Computed values

When N<sub>2</sub>VZr (P-6m2, hexagonal) is calculated with SevenNet-0 (machine-learned potential), the unit cell volume (Z = 1) is 41.87 Å³.